{"formula": "monoclinic La2Ti2O7", "sg": "P21", "expt.": "density 5.6 g/cm³", "xc": "DFT (r2SCAN)", "hull distance [meV atom⁻¹]": 0.0, "cohesive energy [eV atom⁻¹]": 7.01, "density [g/cm3]": 5.76}
{"formula": "triclinic C6H18MgN4O12S2", "sg": "P-1", "xc": "r2SCAN+rVV10", "hull distance [meV atom⁻¹]": 163, "cohesive energy [eV atom⁻¹]": 4.30, "density [g/cm3]": 1.75}
{"formula": "MgSn(SO4)2", "sg": "C2/m", "xc": "DFT (r2SCAN)", "hull distance [meV atom⁻¹]": 51, "cohesive energy [eV atom⁻¹]": 4.58, "density [g/cm3]": 3.55, "ΔHf (incl. SOC) [eV atom⁻¹]": -1.773}
{"formula": "monoclinic KLiTiS3", "sg": "C2/c", "xc": "DFT (r2SCAN)", "hull distance [meV atom⁻¹]": 0.0, "cohesive energy [eV atom⁻¹]": 4.24, "density [g/cm3]": 2.38}
{"formula": "orthorhombic Na4Ag2BiP", "sg": "Amm2", "xc": "DFT (r2SCAN)", "hull distance [meV atom⁻¹]": 18, "cohesive energy [eV atom⁻¹]": 2.34, "density [g/cm3]": 4.65, "ΔHf (incl. SOC) [eV atom⁻¹]": -0.373}
{"formula": "tetragonal KBS2O8", "sg": "P4/ncc", "xc": "DFT (r2SCAN)", "hull distance [meV atom⁻¹]": 0.0, "cohesive energy [eV atom⁻¹]": 4.78, "density [g/cm3]": 2.67}
{"formula": "cubic Cs2CaSnBr6", "sg": "Fm-3m", "xc": "r2SCAN+rVV10", "hull distance [meV atom⁻¹]": 24, "cohesive energy [eV atom⁻¹]": 3.40, "density [g/cm3]": 3.98, "ΔHf (incl. SOC) [eV atom⁻¹]": -1.777}
{"formula": "monoclinic Na3Cu(NO3)(P2O7)·3H2O", "sg": "P21/m", "xc": "r2SCAN+U", "hull distance [meV atom⁻¹]": 0.0, "density [g/cm3]": 2.50}
{"formula": "triclinic Dy2CuGe4O12", "sg": "P-1", "xc": "DFT (r2SCAN)", "remark": "4f levels left out", "hull distance [meV atom⁻¹]": 24, "density [g/cm3]": 5.78, "net moment of the non-4f electrons [μB per formula unit]": 1}
{"formula": "orthorhombic La2FeN3", "sg": "Immm", "xc": "DFT (r2SCAN)", "hull distance [meV atom⁻¹]": 0.0, "cohesive energy [eV atom⁻¹]": 5.68, "density [g/cm3]": 6.96}
{"formula": "monoclinic KNa2ZrF8", "sg": "P2/m", "xc": "DFT (r2SCAN)", "hull distance [meV atom⁻¹]": 60, "cohesive energy [eV atom⁻¹]": 4.52, "density [g/cm3]": 2.93}
{"formula": "triclinic In2CrSnCl6", "sg": "P-1", "xc": "r2SCAN+U+rVV10", "hull distance [meV atom⁻¹]": 67, "density [g/cm3]": 3.70, "ΔHf (incl. SOC) [eV atom⁻¹]": -1.076}
{"formula": "orthorhombic KBaNbS4", "sg": "Pnma", "xc": "r2SCAN+rVV10", "hull distance [meV atom⁻¹]": 0.0, "cohesive energy [eV atom⁻¹]": 4.86, "density [g/cm3]": 3.30}
{"formula": "double perovskite Ca2LaRuO6", "xc": "DFT (r2SCAN)", "hull distance [meV atom⁻¹]": 83, "cohesive energy [eV atom⁻¹]": 5.78, "density [g/cm3]": 5.08}
{"formula": "Tl5Np2Cl12", "sg": "P1", "xc": "r2SCAN+U", "hull distance [meV atom⁻¹]": 113, "density [g/cm3]": 4.71}
{"formula": "monoclinic PuP2O6F2", "sg": "C2/m", "xc": "r2SCAN+rVV10", "hull distance [meV atom⁻¹]": 0.0, "cohesive energy [eV atom⁻¹]": 5.57, "density [g/cm3]": 4.75, "ΔHf (incl. SOC) [eV atom⁻¹]": -2.885}